{"formula": "triclinic Co1 Cu6 F12", "sg": "P-1, triclinic", "xc": "r2SCAN+U", "elastic constant C11 [GPa]": 100, "elastic constant C12 [GPa]": 58.0, "elastic constant C13 [GPa]": 66.6, "elastic constant C22 [GPa]": 96.1, "elastic constant C23 [GPa]": 66.4, "elastic constant C33 [GPa]": 155}
{"formula": "orthorhombic C2 Sc1 Zr2", "sg": "Immm, orthorhombic", "xc": "r2SCAN", "elastic constant C44 [GPa]": 90.6, "elastic constant C55 [GPa]": 79.7, "elastic constant C66 [GPa]": 127}
{"formula": "Ca2YNbO6", "sg": "C2/m", "xc": "r2SCAN", "elastic constant C44 [GPa]": 96.5, "elastic constant C55 [GPa]": 83.1, "elastic constant C66 [GPa]": 47.0, "elastic constant C15 [GPa]": 3.9, "elastic constant C25 [GPa]": -13.8, "elastic constant C35 [GPa]": -23.6}
{"formula": "PdSc3O6", "sg": "R-3", "xc": "r2SCAN", "elastic constant C11 [GPa]": 257, "elastic constant C12 [GPa]": 110, "elastic constant C13 [GPa]": 149, "elastic constant C33 [GPa]": 276, "elastic constant C44 [GPa]": 74.8, "elastic constant C14 [GPa]": -4.9}
{"formula": "rhombohedral Al2 B2 O7 V1", "sg": "R32, rhombohedral", "xc": "r2SCAN+U", "elastic constant C11 [GPa]": 230, "elastic constant C12 [GPa]": 75.6, "elastic constant C13 [GPa]": 64.6, "elastic constant C33 [GPa]": 203, "elastic constant C44 [GPa]": 23.2, "elastic constant C14 [GPa]": 9.9}
{"formula": "hexagonal Mn1 Sb2 Sc3 Zr3", "sg": "P-62m, hexagonal", "xc": "r2SCAN", "elastic constant C11 [GPa]": 148, "elastic constant C12 [GPa]": 71.8, "elastic constant C13 [GPa]": 61.8, "elastic constant C33 [GPa]": 75.3, "elastic constant C44 [GPa]": 58.8}
{"formula": "Ti2CoAs", "sg": "P21/m", "xc": "r2SCAN", "elastic constant C44 [GPa]": 103, "elastic constant C55 [GPa]": 71.8, "elastic constant C66 [GPa]": 106, "elastic constant C15 [GPa]": -18.6, "elastic constant C35 [GPa]": -19.7}
{"formula": "orthorhombic F1 O2 P1", "sg": "P2₁2₁2₁, orthorhombic", "xc": "r2SCAN+rVV10", "elastic constant C11 [GPa]": 91.8, "elastic constant C12 [GPa]": 24.4, "elastic constant C13 [GPa]": 24.9, "elastic constant C22 [GPa]": 30.4, "elastic constant C23 [GPa]": 6.2, "elastic constant C33 [GPa]": 44.2}